{"compound": "Ba3Cl2IP3Sr3", "space_group": "Cm", "system": "-1.2% biaxial strain parallel to (001)", "method": "HSE06", "calculated electronic band gap [eV]": 2.10}
{"compound": "Cu2MnS2SnTe2", "space_group": "C2", "method": "r2SCAN", "S-site Vzz [×10²¹ V/m²]": 10.4, "η of the EFG at S": 0.07, "unsigned quadrupole coupling constant (QCC) of S [MHz]": 17.5, "max. NQR freq. (S) [MHz]": 8.75}